DFT results

PBEsol run on Y2GaAlN4 in C2/m finished: cell volume V (16 atoms) = 184.7 Å³
r2SCAN+D4 run on Si2OBr6 in R-3 finished: cell volume V (hexagonal axes) = 918.3 Å³, number of formula units Z = 3
r2SCAN+rVV10 run on TaNb3S8 in R-3m finished: cell volume V (hexagonal axes) = 719.3 Å³, number of formula units Z = 3
r2SCAN run on gamma-Ca2SiO4 in Pnma finished: cell volume V = 383.3 Å³, number of atoms in the cell = 28
PBEsol run on Mg3SiSe in P3m1 finished: cell volume V = 105.6 Å³, number of atoms in the cell = 5, volume per atom = 21.11 Å³
r2SCAN+U+rVV10 run on LaVF7 in P-1 finished: cell volume V (18 atoms) = 209.7 Å³
SevenNet-0 (machine-learned potential) run on BaPbHf2O6 in I-42m finished: cell volume V (Z = 2) = 290.2 Å³, volume per atom = 14.51 Å³
PBEsol run on RhPt2B in Pmmn finished: cell volume V = 102.5 Å³, number of atoms in the cell = 8
PET-OMat-S (machine-learned potential) run on MnGaB in C2/m finished: cell volume V (Z = 4) = 129.1 Å³, volume per atom = 10.76 Å³
LDA run on VSnS4 in P2/m finished: cell volume V (6 atoms) = 111.9 Å³
r2SCAN+D3(BJ)-ATM run on K2OsO2Cl4 in I4/mmm finished: cell volume V = 412.6 Å³, number of atoms in the cell = 18
r2SCAN run on SrYSi4N7 in P6_3mc finished: cell volume V (26 atoms) = 307.6 Å³
r2SCAN+rVV10 run on K2Cu7Te6 in R32 finished: cell volume V (hexagonal axes) = 1145 Å³, number of atoms in the cell = 45
HSE06+D3(BJ) run on VNO2F6 in Cmmm finished: cell volume V (20 atoms) = 264.4 Å³, volume per atom = 13.22 Å³
r2SCAN+rVV10 run on Hf3SiO8 in I-42m finished: cell volume V = 251.5 Å³, number of atoms in the cell = 24
PBEsol run on SrAgLaIn in P4mm finished: cell volume V = 116.1 Å³, number of atoms in the cell = 4
PBE run on Nd2ZnO4 in I4/mmm finished: cell volume V (14 atoms) = 188.2 Å³, volume per atom = 13.44 Å³
HSE06 run on WNi3Zn2 in P4/mmm finished: cell volume V (6 atoms) = 73.11 Å³
r2SCAN run on Bi4Rh3IrS4 in R3 finished: cell volume V (hexagonal axes, 36 atoms) = 709.6 Å³
PBE run on Sr3Zr2O7 in I4/mmm finished: cell volume V (Z = 2) = 365.6 Å³
HISS run on In3N2P in P3m1 finished: cell volume V (12 atoms) = 216.4 Å³
r2SCAN run on Ga in Cmcm finished: cell volume V (4 atoms) = 72.52 Å³
PBE run on Nd3GaN in Pm-3m finished: cell volume V (5 atoms) = 123.3 Å³
MACE-MPA-0 (machine-learned potential) run on Ta2O5 in C2/m finished: cell volume V = 192.9 Å³, number of formula units Z = 2
SevenNet-l3i5 (machine-learned potential) run on InB5N6 in P3m1 finished: cell volume V = 88.20 Å³, number of formula units Z = 1, volume per atom = 7.350 Å³
PBEsol run on BiMoN3 in Cmcm finished: cell volume V = 283.3 Å³, number of formula units Z = 4
PBEsol run on rocksalt YN finished: cell volume V (Z = 4) = 114.5 Å³
r2SCAN+rVV10 run on CdGa2Po4 in I-4 finished: cell volume V (Z = 2) = 484.8 Å³, volume per atom = 34.63 Å³
MACE-MPA-0 (machine-learned potential) run on Y8FeGa2 in C2/m finished: cell volume V = 577.4 Å³, number of atoms in the cell = 22
r2SCAN run on CaBeSi in P4/nmm finished: cell volume V (6 atoms) = 108.7 Å³
PBE run on Ta5TiN3 in Cm finished: cell volume V = 239.0 Å³, number of atoms in the cell = 18, volume per atom = 13.28 Å³
LDA run on TaVSi in P3m1 finished: cell volume V (3 atoms) = 45.46 Å³